When HfRuGe [P-62m, hexagonal] is calculated with r²SCAN, the energy above hull is 20 meV/atom, the cohesive energy is 6.31 eV/atom, the states at Fermi level is 0.36 per eV per atom, the unenhanced Sommerfeld coefficient is 2.52 mJ/(mol K²), the density is 12.04 g/cm³ and the formation energy with spin-orbit coupling is -0.796 eV/atom.

We ran r²SCAN on B1 LuS and found that its vibrational entropy (50 K) is 10.2 J/(mol K), its vibrational entropy (100 K) is 26.0 J/(mol K), its vibrational entropy (200 K) is 50.8 J/(mol K), its vibrational entropy (298 K) is 68.4 J/(mol K), its vibrational entropy (600 K) is 101.8 J/(mol K) and its vibrational entropy (1000 K) is 126.8 J/(mol K).

We ran r²SCAN+rVV10 on glassy (SiO2)0.529(Al2O3)0.257(Y2O3)0.213 (remark: a learned potential made the glass) and found that its vibrational entropy at 300 K is 1.90 k_B per atom and its zero-point energy is 88.0 meV/atom.

When PdPtAg2 [R3m] is calculated with r²SCAN, the energy above hull is 7 meV/atom, the cohesive energy is 3.95 eV/atom, the states at Fermi level is 0.42 per eV per atom, the unenhanced Sommerfeld coefficient is 4.00 mJ/(mol K²), the density is 13.43 g/cm³ and the formation energy with spin-orbit coupling is -0.064 eV/atom.

When BN [F-43m, cubic] is calculated with a learned potential, harmonic, on a structure that the potential relaxed and DFT didn't, the ratio of the lowest phonon gap's upper edge to its lower (1 if there is no gap) by a learned potential is 1, the zero-point energy by a learned potential is 162.5 meV per atom and the vibrational entropy at 298 K by a learned potential is 6.2 J/(mol K). In experiments on BN (phase not stated), the standard entropy is 14.81 J/(mol K) (298.15 K).

We ran r²SCAN+rVV10 on C6H3Li2N3O7 [P2_1, monoclinic] and found that its vibrational entropy (50 K) is 32 J/(mol K), its vibrational entropy (100 K) is 88 J/(mol K), its vibrational entropy (200 K) is 191 J/(mol K), its vibrational entropy (298 K) is 281 J/(mol K), its vibrational entropy (600 K) is 504 J/(mol K) and its vibrational entropy (1000 K) is 718 J/(mol K).

When Co7Ni2 [P-31m, trigonal] is calculated with PBEsol+DMFT, the electronic heat capacity coefficient γ is 151.20 mJ/(mol K²).

We ran r²SCAN on Sc3RhIn2 [Cmmm] and found that its energy above hull is 62 meV/atom, its cohesive energy is 4.39 eV/atom, its states at Fermi level is 0.57 per eV per atom, its unenhanced Sommerfeld coefficient is 8.04 mJ/(mol K²) and its density is 6.32 g/cm³.

We ran PBEsol+DMFT at 600 K with a fixed double counting on NbCoB2 [Pnma] (double counting: fixed, bands: pbesol, kelvin: 600) and found that its magnetic ions' share of the states at the poorer edge of the gap by DMFT, taken as 0 if there is no gap or a wide band sets it is 0.00 % and its electronic heat capacity coefficient by DMFT is 4.64 mJ/(mol K²).

We ran a learned potential, quasi-harmonic to first order, at constant pressure, without any electrons' part, on a structure that the potential relaxed and DFT didn't on SrCoGe3 [I4mm, tetragonal] and found that its heat capacity at constant pressure at 300 K by a learned potential is 121.0 J/(mol K).

When MoP2 [C2/m] is calculated with PBEsol, the lowest optical phonon at the zone centre (negative if imaginary) is 185.6 cm⁻¹, the mean linear thermal expansion coefficient at 300 K is 6.086 10⁻⁶/K, the mean Grüneisen parameter at 300 K is 1.424, the heat capacity at constant pressure at 300 K is 64.44 J/(mol K) and the entropy at 298.15 K is 61.56 J/(mol K).

When Ni6Ir2Si [C2/m] is calculated with r²SCAN, the energy above hull is 65 meV/atom, the cohesive energy is 5.34 eV/atom, the states at Fermi level is 0.87 per eV per atom, the unenhanced Sommerfeld coefficient is 18.36 mJ/(mol K²), the density is 12.25 g/cm³ and the formation energy with spin-orbit coupling is -0.139 eV/atom.